First-principles data

| Compound | Symmetry | Method | Result |
|---|---|---|---|
| HfGe2 | Cmcm | PET-OMAD-S (machine-learned potential) | conventional cell volume (12 atoms) 209.2 Å³; volume per atom 17.43 Å³ |
| Hf$_{14}$Ru$_{20}$Ga$_{11}$ | I4/m | DFT-r2SCAN | conventional cell volume 1417 Å³; number of formula units Z 2 |
| Y2Ti2Si3 | P21/m | DFT-r2SCAN | conventional cell volume 283.1 Å³; number of atoms in the cell 14 |
| Y2Cr2C3 | C2/m | DFT-PBEsol | conventional cell volume (14 atoms) 183.0 Å³ |
| RbSb | P2$_{1}$2$_{1}$2$_{1}$ | r2SCAN0 | conventional cell volume (16 atoms) 685.3 Å³ |
| BaHfSe2 | P63/mmc | r2SCAN+rVV10 | conventional cell volume 201.4 Å³; number of atoms in the cell 8; volume per atom 25.18 Å³ |
| CrGeO$_{4}$ | Cmmm | r2SCAN+U | conventional cell volume 113.8 Å³; number of formula units Z 2 |
| Na$_{7}$YSeS | P3m1 | DFT-r2SCAN | conventional cell volume 340.7 Å³; number of atoms in the cell 10; volume per atom 34.07 Å³ |
| GaInNAs | Pmn2$_{1}$ | WC | conventional cell volume (8 atoms) 152.1 Å³ |
| ScBeB$_{4}$ | Cmmm | DFT-PBE | conventional cell volume (24 atoms) 203.3 Å³ |
| TaRh$_{2}$Zn | I4/mmm | revTPSS | conventional cell volume 114.3 Å³; number of formula units Z 2; volume per atom 14.29 Å³ |
| Rb2AgTaS4 | Fddd | r2SCANh | conventional cell volume 1937 Å³; number of formula units Z 8 |
| SnMoSe4 | P21/m | PBE+D3(BJ) | conventional cell volume 270.0 Å³; number of atoms in the cell 12; volume per atom 22.50 Å³ |
| PdAlO$_{2}$ | P6$_{3}$/mmc | DFT-PBEsol | conventional cell volume 82.47 Å³; number of formula units Z 2; volume per atom 10.31 Å³ |
| Ba$_{2}$Sr$_{2}$Mn$_{2}$Fe$_{2}$O$_{9}$ | P4/mmm | DFT-r2SCAN | conventional cell volume 234.3 Å³; number of atoms in the cell 17 |
| gillespite I (BaFeSi$_{4}$O$_{10}$) | - | revPBE | conventional cell volume 972.2 Å³; number of formula units Z 4 |